Calculated properties

| Formula | Symmetry | Theory | Result |
|---|---|---|---|
| Mo2Co3Ir3 | Pm | DFT-r2SCAN | elastic constant (C11) 490 GPa; elastic constant (C12) 157 GPa; elastic constant (C13) 187 GPa; elastic constant (C22) 524 GPa; elastic constant (C23) 160 GPa; elastic constant (C33) 497 GPa |
| Pt6GaAl | P4/mmm | DFT-r2SCAN | elastic constant (C11) 338 GPa; elastic constant (C12) 197 GPa; elastic constant (C13) 196 GPa; elastic constant (C33) 338 GPa; elastic constant (C44) 107 GPa; elastic constant (C66) 111 GPa |
| La2YGe2 | P4/mbm | DFT-r2SCAN | elastic constant (C11) 117 GPa; elastic constant (C12) 34.4 GPa; elastic constant (C13) 39.2 GPa; elastic constant (C33) 106 GPa; elastic constant (C44) 34.4 GPa; elastic constant (C66) 46.2 GPa |
| LaGe | Cmcm | DFT-r2SCAN | elastic constant (C11) 116 GPa; elastic constant (C12) 44.3 GPa; elastic constant (C13) 51.3 GPa; elastic constant (C22) 129 GPa; elastic constant (C23) 26.3 GPa; elastic constant (C33) 113 GPa |
| Cu4Au | C2/m | DFT-r2SCAN | elastic constant (C11) 237 GPa; elastic constant (C12) 118 GPa; elastic constant (C13) 138 GPa; elastic constant (C22) 238 GPa; elastic constant (C23) 126 GPa; elastic constant (C33) 197 GPa |
| BaRh2P2 | C2/c | DFT-r2SCAN | elastic constant (C11) 178 GPa; elastic constant (C12) 93.8 GPa; elastic constant (C13) 79.3 GPa; elastic constant (C22) 153 GPa; elastic constant (C23) 110 GPa; elastic constant (C33) 178 GPa |
| Pt3Bi4 | C2/m | r2SCAN+rVV10 | elastic constant (C44) 29.1 GPa; elastic constant (C55) 31.1 GPa; elastic constant (C66) 29.2 GPa; elastic constant (C15) -15.8 GPa; elastic constant (C25) 0.1 GPa; elastic constant (C35) 5.3 GPa |
| Ni6O7 | P-1 | r2SCAN+U | elastic constant (C24) 9.4 GPa; elastic constant (C25) -15.1 GPa; elastic constant (C26) -1.9 GPa; elastic constant (C34) -4.8 GPa; elastic constant (C35) 5.3 GPa; elastic constant (C36) 0.1 GPa |
| CaTi2O4 | I4_1/a | r2SCAN+U | elastic constant (C16) 4.0 GPa |
| BiCrTeO6 | P-31c | r2SCAN+U | elastic constant (C11) 282 GPa; elastic constant (C12) 125 GPa; elastic constant (C13) 102 GPa; elastic constant (C33) 182 GPa; elastic constant (C44) 77.4 GPa; elastic constant (C15) 21.5 GPa |
| Mn3Co | P-1 | DFT-r2SCAN | elastic constant (C45) 38.0 GPa; elastic constant (C46) -2.6 GPa; elastic constant (C56) 12.8 GPa |
| La3Ru2Ge4 | C2/m | DFT-r2SCAN | elastic constant (C46) 12.6 GPa |
| Ta4VRu3 | Pmmm | DFT-r2SCAN | elastic constant (C44) 143 GPa; elastic constant (C55) 89.3 GPa; elastic constant (C66) 86.4 GPa |
| Sc5MgAu4 | P4/mmm | DFT-r2SCAN | elastic constant (C11) 135 GPa; elastic constant (C12) 79.6 GPa; elastic constant (C13) 73.0 GPa; elastic constant (C33) 93.7 GPa; elastic constant (C44) 53.2 GPa; elastic constant (C66) 55.4 GPa |
| FeRhIrAl | F-43m | DFT-r2SCAN | elastic constant (C11) 284 GPa; elastic constant (C12) 202 GPa; elastic constant (C44) 141 GPa |
| Ba2Ga3Si | Fmmm | DFT-r2SCAN | elastic constant (C44) 32.6 GPa; elastic constant (C55) 45.9 GPa; elastic constant (C66) 32.8 GPa |
| Ba4SnP | P4/mmm | DFT-r2SCAN | elastic constant (C11) 40.5 GPa; elastic constant (C12) 23.7 GPa; elastic constant (C13) 11.4 GPa; elastic constant (C33) 55.3 GPa; elastic constant (C44) 6.7 GPa; elastic constant (C66) 20.6 GPa |
| BaAg2Zn3 | P6/mmm | DFT-r2SCAN | elastic constant (C11) 77.9 GPa; elastic constant (C12) 41.2 GPa; elastic constant (C13) 50.1 GPa; elastic constant (C33) 94.8 GPa; elastic constant (C44) 26.9 GPa |
| Ba5Ge4 | C2/m | DFT-r2SCAN | elastic constant (C46) 0.2 GPa |
| Ba3Sr6Zn | P-3m1 | DFT-r2SCAN | elastic constant (C11) 20.3 GPa; elastic constant (C12) 6.8 GPa; elastic constant (C13) 4.5 GPa; elastic constant (C33) 28.3 GPa; elastic constant (C44) 6.3 GPa; elastic constant (C14) -4.2 GPa |
| Mn4RhS8 | C2/m | DFT-r2SCAN | elastic constant (C11) 102 GPa; elastic constant (C12) 44.7 GPa; elastic constant (C13) 28.9 GPa; elastic constant (C22) 137 GPa; elastic constant (C23) 30.4 GPa; elastic constant (C33) 99.6 GPa |
| V(PO4)F (vanadium fluorophosphate) | P-1 | r2SCAN+U | elastic constant (C11) 182 GPa; elastic constant (C12) 14.0 GPa; elastic constant (C13) 39.2 GPa; elastic constant (C22) 151 GPa; elastic constant (C23) 28.3 GPa; elastic constant (C33) 160 GPa |
| CoTeO4 | P21/c | r2SCAN+U | elastic constant (C44) 135 GPa; elastic constant (C55) 97.4 GPa; elastic constant (C66) 119 GPa; elastic constant (C15) 36.2 GPa; elastic constant (C25) -20.3 GPa; elastic constant (C35) 17.4 GPa |
| SrY2Sn9 | P4/mmm | DFT-r2SCAN | elastic constant (C11) 72.2 GPa; elastic constant (C12) 47.5 GPa; elastic constant (C13) 46.6 GPa; elastic constant (C33) 77.8 GPa; elastic constant (C44) 31.4 GPa; elastic constant (C66) 25.7 GPa |
| CoCO3 (cobalt carbonate) | Cmcm | r2SCAN+U | elastic constant (C11) 154 GPa; elastic constant (C12) 86.8 GPa; elastic constant (C13) 65.7 GPa; elastic constant (C22) 208 GPa; elastic constant (C23) 113 GPa; elastic constant (C33) 208 GPa |
| ZrSe2S | P2_1/m | r2SCAN+rVV10 | elastic constant (C44) 16.2 GPa; elastic constant (C55) 4.9 GPa; elastic constant (C66) 29.3 GPa; elastic constant (C15) -2.0 GPa; elastic constant (C25) 1.4 GPa; elastic constant (C35) 2.4 GPa |
| La4CoSi | P-1 | DFT-r2SCAN | elastic constant (C45) -3.7 GPa; elastic constant (C46) -4.2 GPa; elastic constant (C56) -0.3 GPa |
| Cd2P3I | C2/c | DFT-r2SCAN | elastic constant (C44) 28.5 GPa; elastic constant (C55) 23.6 GPa; elastic constant (C66) 34.8 GPa; elastic constant (C15) -2.7 GPa; elastic constant (C25) -2.8 GPa; elastic constant (C35) -3.2 GPa |
| NiTi2O2(PO4)2 | P2_1/c | r2SCAN+U | elastic constant (C46) -5.1 GPa |
| ErRhGe | Pnma | DFT-r2SCAN | elastic constant (C44) 77.5 GPa; elastic constant (C55) 60.7 GPa; elastic constant (C66) 69.8 GPa |
| Ba3Ga2NbO9 | P-3m1 | DFT-r2SCAN | elastic constant (C11) 281 GPa; elastic constant (C12) 105 GPa; elastic constant (C13) 93.6 GPa; elastic constant (C33) 294 GPa; elastic constant (C44) 74.9 GPa; elastic constant (C14) 16.6 GPa |
| C14H20N6NiS4 | P-1 | r2SCAN+rVV10 | elastic constant (C45) 1.4 GPa; elastic constant (C46) 1.3 GPa; elastic constant (C56) -0.6 GPa |